First-principles data

Cs2SCl4Br2 in #139 / DFT (PBEsol) / ΔHf: -1.11 eV/atom
Lu5Sn3 in P63/mcm / r2SCAN meta-GGA / ΔHf: -0.74 eV/atom
CeAuBr6 in #12 / r²SCAN+rVV10 / ΔHf: -1.09 eV/atom
CdZnSi2As2P2 in #1 / r2SCAN meta-GGA / ΔHf: -0.28 eV/atom
Pd2MnSn in Fm-3m / BEEF-vdW / ΔHf: -0.44 eV/atom
CaMoSbO6 in #15 / r²SCAN+U / ΔHf: -2.21 eV/atom
Ti2RuPtGa2 in #187 / rVV10 / ΔHf: -0.60 eV/atom
Sr3Pd2Pt7 in #166 / r2SCAN meta-GGA / ΔHf: -0.78 eV/atom
HgGeSe in P3m1 / r²SCAN+rVV10 / ΔHf: -0.07 eV/atom
InB3N3Sb in #156 / rev-vdW-DF2 / ΔHf: -0.43 eV/atom
BTeF in #156 / HSE06+D3(BJ) (remark: doubtful: it includes the strain energy of another functional's geometry) / ΔHf: -1.05 eV/atom
NaCu2(SO4)2(OH)·H2O in #8 / r2SCAN meta-GGA / ΔHf: -1.33 eV/atom
CsInSe2 in #15 / r2SCAN meta-GGA / ΔHf: -1.12 eV/atom
Ca3AgIn2 in #123 / vdW-DF3-opt2 (remark: doubtful: it includes the strain energy of another functional's geometry) / ΔHf: -0.46 eV/atom
Fr2RbScCl6 in #225 / r²SCAN+rVV10 / ΔHf: -2.45 eV/atom
Li2CuRuF8 in #65 / r²SCAN+U / ΔHf: -2.39 eV/atom